{"compound": "NiSi2", "space_group": "Fm-3m", "system": "+4.5% shear strain between [001] and [110]", "method": "PBE", "remark": "without LO-TO splitting", "maximum zone-center phonon frequency (no LO-TO splitting) [cm^-1]": 328}